First-principles data

ThLa2(11-20) slab (P6/mmm, #191) by r2SCAN+rVV10 → surface energy 1.01 J/m2
Be4W3Ti3Si2(3 1 1) slab (Amm2, #38) by r2SCAN → surface energy 2.78 J/m2